Calculated properties

PBEsol+DMFT predicts that A15 Ti3Ir has a largest lasting moment of a d shell in the paramagnet of 0.196 μB, a largest instantaneous moment of a d shell of 1.634 μB and a mass enhancement of the quasiparticles of 1.192. r2SCAN gives AgCo5S8 (F-43m) an interband ε2 (0.5 eV) of 23, an interband ε2 (0.75 eV) of 7.5, an interband ε2 (1 eV) of 28, an interband ε2 (1.25 eV) of 15, an interband ε2 (1.5 eV) of 9.3 and an interband ε2 (2 eV) of 13. PBEsol gives MgTe (F-43m) (+1.6% biaxial strain in the (001) plane, other dimensions held) (remark: without LO-TO splitting) a top optical phonon of 228 cm⁻¹. In the lab, unstrained MgTe (phase not stated) shows a zone-centre TO phonon of 235 cm⁻¹ (300 K, Raman spectroscopy). HSE06 gives KNaRbIrH6 (F-43m) an energy of formation of -0.4 eV per atom. PBEsol predicts that SnGe5S2Te4 (Cm) (+2% uniaxial strain along [100]) has a volume of 25 Å³ per atom. r2SCAN+rVV10 predicts that Fm-3m VH2(111) on Pnma Pd3B(001) has a work of separation of 2.26 J/m², a shortest distance across of 1.49 Å and a contact potential of -0.484 eV. r2SCAN predicts that ZrNiB4 (Cmmm) has a plasma frequency of 3.46 eV, a rms Fermi velocity of 3.71 ×10⁵ m/s, a resistivity times mean free path of 16.7 ×10⁻¹⁶ Ω m², a lowest plasma frequency of 2.83 eV, a highest plasma frequency of 4.17 eV and a resistivity times mean free path along best axis of 12.2 ×10⁻¹⁶ Ω m². r2SCAN+U predicts that K4CoMo4O15 (P-1) has a bulk modulus of 42 GPa. LDA gives LaY2B6 (R-3m) (+1% biaxial strain in the (0001) plane) a density of states within about 0.2 eV of the Fermi level of 0.429 states/eV per atom. HSE06 predicts that Si at the Sc position complexed with Zr at the Sc position in cubic Sc2O3 (Ia-3) has a binding energy (positive if they attract) (Si_Sc(+1) + Zr_Sc(+1) → Si_Sc–Zr_Sc(+2)) of -0.20 eV, a binding energy (positive if they attract) (Si_Sc(+1) + Zr_Sc(0) → Si_Sc–Zr_Sc(+1)) of 0.28 eV, a binding energy (positive if they attract) (Si_Sc(-1) + Zr_Sc(+1) → Si_Sc–Zr_Sc(0)) of 0.44 eV, a binding energy (positive if they attract) (Si_Sc(-1) + Zr_Sc(0) → Si_Sc–Zr_Sc(-1)) of 0.34 eV and a binding energy (positive if they attract) (Si_Sc(-1) + Zr_Sc(-1) → Si_Sc–Zr_Sc(-2)) of 0.10 eV. r2SCAN gives Sm2Fe3Si5 (P4/mnc) (remark: metallic, and in good metals electrons carry most of the heat) a bulk over shear modulus of 1.26, a longitudinal sound speed of 6.19 km/s, a transverse sound speed of 3.84 km/s, a mean sound speed of 4.24 km/s, a Debye temperature of 509 K and a minimum lattice thermal conductivity of 1.3 W/(m K). LDA gives Pt6Pd2Cu (P-6m2) a density of states within about 0.4 eV of the Fermi level of 1.270 states/eV per atom. r2SCAN gives MgTi2Sn (P4/mmm) a volume of 19 Å³ per atom. r2SCAN predicts that CaRu2IrB2 (Cmmm) has a density of 9.59 g/cm³, an energy above competing phases of 66 meV/atom, a cohesive energy of 6.13 eV/atom and a states at Fermi level of 0.41 per eV per atom. r2SCAN predicts that ScTiNi4Ga2 (P-6m2) has an interband ε2 (3 eV) of 15 and an interband ε2 (5 eV) of 6.6. r2SCAN gives Mg5Ag4Al (P4/mmm) a unscreened plasma energy of free electrons of 7.31 eV, a least unscreened plasma energy over polarisations of 7.04 eV, a lowest plasmon of 9.00 eV, a plasmonic quality −ε1/ε2 at 633 nm of 1.3, a sunlight absorbed by an opaque piece of 18 % and a daylight through a 10 nm film of 21 %. r2SCAN predicts that MnNi6Zn2 (Fmmm) has a net moment of 0.7 μB per atom. r2SCAN+U+rVV10 predicts that Rb3AgCu2Cl8 (C2/m) has an electrons per atom (filled shells, Rb 4p) of 6.0, a band centre from the valence band top (filled shells, Rb 4p) of -9.67 eV, an electrons per atom (filled shells, Ag 4d) of 9.7, a band centre from the valence band top (filled shells, Ag 4d) of -2.79 eV, an electrons per atom (filled shells, Cu 3d) of 9.4 and a band centre from the valence band top (filled shells, Cu 3d) of -3.42 eV. HSE06 gives Ta3SBr6Cl (P3m1) a calculated band gap of 1.6 eV. r2SCAN gives Y6Mg23Te (Fm-3m) a colour CIELAB (L*) of 85, a colour CIELAB (a*) of 0.00, a colour CIELAB (b*) of -1 and a colour CIELAB (C*) of 1. r2SCAN gives Ba3CoSn2O9 (P-3m1) a Curie Weiss temperature of -261 K. r2SCAN predicts that Ca4Ti4O11 (P1) has a net moment of 0.1 μB per atom. r2SCAN predicts that amorphous Fe78B14Hf8 (remark: a learned potential made the glass) has a harmonic heat capacity (100 K) of 0.204 J/(g K), a harmonic heat capacity (150 K) of 0.282 J/(g K), a harmonic heat capacity (200 K) of 0.326 J/(g K), a harmonic heat capacity (250 K) of 0.353 J/(g K), a harmonic heat capacity (300 K) of 0.370 J/(g K) and a harmonic heat capacity (400 K) of 0.390 J/(g K). HSE06+D3 gives SiS (Pnma) (remark: with a line 97% as strong at 329 cm⁻¹) a frequency of the strongest infrared line in HSE06 of 309 cm⁻¹.